DFT results

compound; theory; remark; highest phonon at Γ with LO-TO splitting [cm⁻¹]
hausmannite (Mn3O4); PBEsol+U, on the crystal relaxed again in that; -; 676
zircon-type O4PYb; PBE; the same as without the splitting, since it is a metal in PBE; 1002